Computed values

PBE gives Sr2TiNbO6 (strontium titanium niobium oxide) (P4/mmm) a unit cell volume of 128.5 Å³ and a number of atoms in the cell of 10.
PBEsol predicts that Zn4S2SeTe (Pm) has a unit cell volume (8 atoms) of 176.5 Å³.
PET-MAD-S 1.6 (machine-learned potential) gives In2CTe (R3m) a unit cell volume (hexagonal axes, 12 atoms) of 297.9 Å³.
r²SCAN gives LaZn2In intermetallic (Pmma) a unit cell volume of 178.4 Å³, a number of atoms in the cell of 8 and a volume per atom of 22.30 Å³.
HSE06+D3 predicts that SeO2 (Pmc21) has a unit cell volume of 178.1 Å³ and a number of formula units Z of 4.
MACE-MPA-0 (machine-learned potential) gives Pb4S3Se (P2_1/m) a unit cell volume of 448.1 Å³ and a number of formula units Z of 2.
PBEsol predicts that Mo2InGaO8 (molybdenum indium gallium oxide) (Imm2) has a unit cell volume of 270.1 Å³ and a number of formula units Z of 2.
EAM (force field) gives FePtPd2Ni4 (Pmm2) a unit cell volume (8 atoms) of 99.26 Å³ and a volume per atom of 12.41 Å³.
r²SCAN predicts that NdAlGe2 (neodymium aluminum germanide) (P-3m1) has a unit cell volume (8 atoms) of 177.9 Å³.
MEAM (force field) gives MnFe3Ni12 intermetallic (P4/mmm) a unit cell volume of 179.9 Å³ and a number of formula units Z of 1.
PBE gives CsAuBr3 perovskite (I4/mmm) a unit cell volume of 744.4 Å³, a number of formula units Z of 4 and a volume per atom of 37.22 Å³.
PBE predicts that Ba2BiO (barium bismuth oxide) (I4/m) has a unit cell volume of 545.3 Å³, a number of atoms in the cell of 16 and a volume per atom of 34.08 Å³.